## Ta2ReFeAl2 [Cmcm]
r2SCAN meta-GGA results
cell volume (24 atoms): 359.8 Å³

## Mg3LuSc2N3O3 [C2/m, monoclinic]
r2SCAN meta-GGA results
cell volume (24 atoms): 264.0 Å³
volume per atom: 11.00 Å³

## MgCd4SeTe4 [Cm]
DFT (PBEsol) results
cell volume (20 atoms): 653.9 Å³

## Zr2CuAs3 [P-4m2, tetragonal]
DFT (PBEsol) results
cell volume: 107.4 Å³
number of formula units Z: 1

## Ti3Pd3Au2 [P4/mmm]
r2SCAN meta-GGA results
cell volume: 127.7 Å³
number of atoms in the cell: 8

## VO4 [C2/c, monoclinic]
rev-vdW-DF2 results
cell volume: 467.8 Å³
number of formula units Z: 8

## Mg2BeAsBrCl2 [P-3m1, trigonal]
r2SCAN meta-GGA results
cell volume (14 atoms): 303.2 Å³

## MgHgIn [I4mm]
r2SCAN meta-GGA results
cell volume (Z = 2): 138.7 Å³

## Hf5TaNbC3 [P3m1, trigonal]
r2SCAN meta-GGA results
cell volume (10 atoms): 163.1 Å³

## Hf2IrPtCu2Al2 [P4mm, tetragonal]
DFT (PBEsol) results
cell volume (8 atoms): 123.3 Å³

## pyrite-type platinum diarsenide
revPBE results
cell volume: 225.2 Å³
number of formula units Z: 4

## Mg2Cd5STe6 [R3m, rhombohedral]
PET-MAD-S 1.6 (machine-learned potential) results
cell volume (hexagonal axes, 42 atoms): 1394 Å³

## rhombohedral Ir3Te8
r2SCAN meta-GGA results
cell volume (hexagonal axes, Z = 3): 823.4 Å³
volume per atom: 24.95 Å³

## Ba4PtTi2O10 [Cmce, orthorhombic]
r2SCAN meta-GGA results
cell volume (68 atoms): 1019 Å³
volume per atom: 14.98 Å³

## TiO2-II [Pbcn]
vdW-DF-C09 results
cell volume (12 atoms): 122.3 Å³

## Ti2CuC [P63/mmc, hexagonal]
r2SCAN meta-GGA results
cell volume: 103.3 Å³
number of formula units Z: 2